HfNbSiO₆ (Imm2, orthorhombic)
functional: MACE-MPA-0 (machine-learned potential)
unit-cell volume: 175.8 Å³
number of atoms in the cell: 18

CoNiPt₆ (P4/mmm, tetragonal)
functional: r²SCAN
cell volume (8 atoms): 115.0 Å³

Sr₂ScAsO₆ (P3̄m1, trigonal)
functional: r²SCAN
volume of the unit cell: 370.2 Å³
number of atoms in the cell: 30
volume per atom: 12.34 Å³

MnGe₄Te₅ (I4, tetragonal)
functional: GGA-PBEsol
remark: not the ground state
conventional cell volume: 503.5 Å³
number of formula units Z: 2

Ta2O5 (Cmmm)
functional: GGA-PBEsol
unit cell volume: 192.0 Å³
number of atoms in the cell: 14

Ag₄MnO₃S (P1̄, triclinic)
functional: r2SCAN+rVV10
cell volume V: 1036 Å³
number of formula units Z: 8
volume per atom: 14.39 Å³

Nb8Al2C3N3 (P-3m1)
functional: MACE-MPA-0 (machine-learned potential)
unit cell volume: 205.9 Å³
number of atoms in the cell: 16

MgCaSe₂ (R3m, rhombohedral)
functional: PET-OMat-S (machine-learned potential)
volume of the conventional unit cell (hexagonal axes, Z = 3): 375.7 Å³

MgNb2O4 (Pbcm)
functional: r²SCAN
volume of the unit cell (28 atoms): 312.2 Å³

LuHfZr₂ (Cmmm, orthorhombic)
functional: r²SCAN
unit-cell volume: 192.4 Å³
number of atoms in the cell: 8
volume per atom: 24.06 Å³

GeC (germanium carbide) (P6₃/mmc, hexagonal)
functional: rev-vdW-DF2
volume of the unit cell (Z = 2): 64.26 Å³

CuAg3 (P63/mmc)
functional: SevenNet-0 (machine-learned potential)
unit cell volume (Z = 2): 132.4 Å³
volume per atom: 16.55 Å³

Co₃Cu (Cmmm, orthorhombic)
functional: EAM (force field)
unit cell volume: 90.34 Å³
number of atoms in the cell: 8
volume per atom: 11.29 Å³

Hf₈C₅ (R3̄m, rhombohedral)
functional: r²SCAN
cell volume V (hexagonal axes): 591.4 Å³
number of atoms in the cell: 39

Rb₂Sb₂STe₂Se (P1, triclinic)
functional: GGA-PBEsol
cell volume V: 297.5 Å³
number of formula units Z: 1

YMgFe (Cmcm, orthorhombic)
functional: r²SCAN
cell volume (12 atoms): 269.5 Å³
volume per atom: 22.46 Å³

SnGe2C4Si (Ama2)
functional: GFN1-xTB (tight binding)
unit cell volume: 391.3 Å³
number of formula units Z: 4
volume per atom: 12.23 Å³

BaTi4Cu2 (P4/nmm)
functional: r²SCAN
unit cell volume: 1236 Å³
number of formula units Z: 8
volume per atom: 22.08 Å³

Sc₂MoC₂ (C2/c, monoclinic)
functional: HSE
unit-cell volume (Z = 4): 277.9 Å³

PtGeTe (P2₁3, cubic)
functional: optB88-vdW
volume of the unit cell: 264.0 Å³
number of formula units Z: 4

Mg6Ni2Ag (P-3m1)
functional: r²SCAN
volume of the conventional unit cell: 154.3 Å³
number of formula units Z: 1

MgCd₂ZnSe₄ (P4̄2m, tetragonal)
functional: HSE
unit cell volume: 214.3 Å³
number of formula units Z: 1

Sm₃WO₆(BO₃) (P6₃, hexagonal)
functional: r²SCAN
cell volume V: 349.7 Å³
number of formula units Z: 2

Ge₉Si (Imm2, orthorhombic)
functional: GGA-PBEsol
unit cell volume: 453.0 Å³
number of formula units Z: 2